Task: estimate the r2SCAN meta-GGA result for orthorhombic ScNiRhPt (Pmmm).
Answer: magnetization M 0.27 μ_B/atom

Q: What does r²SCAN+rVV10 give for CoSn4 (P4/nbm) (remark: the magnetic order is undecided)?
A: The magnetization M is 0.03 μ_B/atom.

Q: What does r2SCAN meta-GGA give for cubic AuRh5Se8 (F-43m)?
A: The magnetization M is 0.00 μ_B/atom.

Q: What does r²SCAN+U+rVV10 give for monoclinic V2I3Br3 (Pm)?
A: The magnetization M is 0.00 μ_B/atom.